DFT results

GaVO3 (P21/m) by HSE06 hybrid DFT → max abs(m) in V atomic spheres 1.56 μ_B
Sr2LaGaO5 (Fmmm), electrons by r²SCAN + spin-orbit coupling → S (300 K, doping 1e+18 cm⁻³) -620 μV K⁻¹, S (300 K, doping 1e+19 cm⁻³) -424 μV K⁻¹, S (300 K, doping 1e+20 cm⁻³) -237 μV K⁻¹, S (300 K, doping 1e+21 cm⁻³) -90 μV K⁻¹